{"formula": "SnB4S7", "sg": "Pmn21, No. 31", "xc": "G0W0@r2SCAN, before the exciton", "one-shot GW bandgap before subtracting the exciton binding energy [eV]": 3.32}
{"formula": "La2Zn2O5", "sg": "Pnma, No. 62", "xc": "G0W0@r2SCAN, before the exciton", "one-shot GW bandgap before subtracting the exciton binding energy [eV]": 3.83}
{"formula": "Mg2InSbO6", "sg": "R3, No. 146", "xc": "G0W0@r2SCAN, before the exciton", "one-shot GW bandgap before subtracting the exciton binding energy [eV]": 4.79}
{"formula": "(S2)(AsCl3)", "sg": "P-1, No. 2", "xc": "G0W0@r2SCAN, before the exciton", "one-shot GW bandgap before subtracting the exciton binding energy [eV]": 2.63}